WMoO6 (#11) was studied in DFT-LDA, where its unit cell volume equals 189.8 Å³ and its number of formula units Z equals 2. Within HSE06 hybrid DFT, AgTe2S (#8) is found to have a unit-cell volume of 214.8 Å³ and a number of atoms in the cell of 8. Cu2ZrTe3 (P21/m) was studied in optPBE-vdW, where its cell volume (12 atoms) equals 327.0 Å³. Within r2SCAN+rVV10, ordered GaSb0.75P0.25 (#121) is found to have a unit-cell volume of 417.3 Å³ and a number of atoms in the cell of 16. ScGaAl2N4 (#156) was studied in SevenNet-0 (machine-learned potential), where its cell volume V equals 189.3 Å³ and its number of formula units Z equals 2. Within r2SCAN meta-GGA, NaTiO(PO4) (#14) is found to have a unit cell volume (Z = 4) of 360.6 Å³. Hf2Zr7C6 (#1) was studied in GGA-PBEsol, where its conventional cell volume equals 226.5 Å³ and its number of formula units Z equals 1. Ti6RuGa2 (#189) was studied in MACE-MPA-0 (machine-learned potential), where its unit cell volume (9 atoms) equals 145.7 Å³. Zn2SnGeS6 (R3) was studied in rev-vdW-DF2, where its cell volume (hexagonal axes) equals 611.4 Å³, its number of formula units Z equals 3 and its volume per atom equals 20.38 Å³. Within MACE-MPA-0 (machine-learned potential), BaPdO3 (#194) is found to have a conventional cell volume (Z = 2) of 154.2 Å³. Within GGA-PBEsol, Sc6Ru2LiAg3 (I4mm) is found to have a volume of the unit cell of 435.7 Å³ and a number of formula units Z of 2. hexagonal close-packed magnesium metal was studied in r2SCAN meta-GGA, where its cell volume V equals 44.88 Å³, its number of atoms in the cell equals 2 and its volume per atom equals 22.44 Å³.